{"compound": "CoHgC4N4Se3S", "space_group": "P1", "method": "DFT-PBEsol", "lowest zone-center optical phonon frequency (negative if imaginary) [1/cm]": 35.93}
{"compound": "CrMn2Fe", "space_group": "P4/mmm", "method": "DFT-r2SCAN", "elastic constant C11 [GPa]": 229, "elastic constant C12 [GPa]": -3.2, "elastic constant C13 [GPa]": 78.2, "elastic constant C33 [GPa]": 238, "elastic constant C44 [GPa]": 128, "elastic constant C66 [GPa]": 67.9}
{"compound": "tetragonal ordered Mg0.2Cd0.8S", "space_group": "I-4, #82", "system": "lithium dopant on a magnesium site", "method": "r²SCAN+rVV10 with HSE06 band edges", "donor level (0/1+) above Ev [eV]": 0.38, "donor level (0/1+) below Ec [eV]": 2.21, "acceptor level (1-/0) above Ev [eV]": 0.45, "acceptor level (1-/0) below Ec [eV]": 2.13}
{"compound": "rhombohedral SrCaMg2Au4", "space_group": "R-3m, #166", "method": "DFT-r2SCAN", "atomic volume [Å3/atom]": 23.5}